DFT results

## trigonal Sr₃Ga₃Ge₂NbO₁₄ (P321)
DFT (PBEsol) results
magnetic moment: 0.00 μB per atom